SrTiNiAs2(100) slab [I-4m2], 5.9 Å thin film; r2SCAN; density of electronic states g(E) within roughly 0.2 eV on either side of the Fermi level 0.320 states/eV per atom; largest atomic spin magnetic moment 0.603 μ_B
Sr2Au3Ag4 [Fmmm], -1.5% uniaxial deformation along [001]; r2SCAN+SOC; density of electronic states g(E) within roughly 0.2 eV on either side of the Fermi level 0.337 states/eV per atom
Y2In [P63/mmc], +2.4% uniaxial strain along [1-100]; r2SCAN; density of electronic states g(E) within roughly 0.2 eV on either side of the Fermi level 1.249 states/eV per atom; strain energy per atom 2.030 meV/atom; applied uniaxial stress (σ > 0 for tension) 0.977 GPa
fluorite-type SnO2 [Fm-3m]; LDA; density of electronic states g(E) within roughly 0.2 eV on either side of the Fermi level 0.052 states/eV per atom